At the PET-OMAD-S (machine-learned potential) level, Hg2CdS3 [#156] shows a formation energy per atom of -0.34 eV atom⁻¹.
According to DFT-r2SCAN, TaPd4Au4 [I4/mmm] has an interband contribution to ε2 at 0.5 eV of 55, an interband contribution to ε2 at 0.75 eV of 35, an interband contribution to ε2 at 1 eV of 37, an interband contribution to ε2 at 1.25 eV of 39, an interband contribution to ε2 at 1.5 eV of 48 and an interband contribution to ε2 at 2 eV of 30.
According to r2SCAN+rVV10, AgKSiAs2 [#67] has an avg. Bader charge (K) of 0.83 e, an avg. Bader charge (Ag) of 0.00 e, an avg. Bader charge (Si) of 1.20 e and an avg. Bader charge (As) of -1.02 e.
At the r2SCAN+rVV10 level, PuBi3Tl3S8 [#166] shows a n(Pu 6d) per atom summed over filled states of 2.4, a n(Pu 5f) per atom summed over filled states of 5.0, a plutonium 5f band centre (filled states only, valence band top at zero) of -1.42 eV, a n(S 3p) per atom summed over filled states of 4.6 and a sulfur 3p band centre (filled states only, valence band top at zero) of -2.40 eV.
At the DFT-r2SCAN level, V3BiAg2S6 [#189] shows a magnetization M of 0.00 μB per atom.
At the DFT-r2SCAN level, the (101) surface of Cs5SiBiAs2 [P21/m] shows a valence band maximum below the vacuum level of 1.71 eV.
At the DFT-HSE06 level, PaMn3Se6 [#146] shows a theoretical band gap of 0.00 eV.
At the DFT-r2SCAN level, Rh3Tl2KF12 [#166] shows an effective hole mass parallel to the ab plane of 6.0 mₑ and a hole effective mass along [001] of 36 mₑ.
According to DFT-HSE06, ErSF [P4/nmm] (remark: 4f levels left out) has a theoretical band gap of 2.21 eV.
According to HSE06+D3, SiP2O6F2 [#147] (-1.5% biaxial strain in the (0001) plane) has a theoretical band gap of 8.65 eV.
At the HSE06 with spin–orbit coupling level, conduction electrons in cesium pentafluorotellurate(IV) (CsTeF5) [#62] shows a Seebeck coefficient at 300 K and a carrier concentration of 1e+18 cm⁻³ of -499 μV K⁻¹, a Seebeck coefficient at 300 K and a carrier concentration of 1e+19 cm⁻³ of -303 μV K⁻¹ and a Seebeck coefficient at 300 K and a carrier concentration of 1e+20 cm⁻³ of -127 μV K⁻¹.
According to r2SCAN+rVV10, Nb2Tl5S4Cl9 [#71] has a ratio of bulk modulus to shear modulus of 2.49, a longitudinal sound velocity of 2.73 km/s, a S-wave velocity VS of 1.40 km/s, a mean sound speed of 1.56 km/s, a Debye temperature TD of 158 K and a minimum lattice contribution to the thermal conductivity of 0.35 W/(m·K).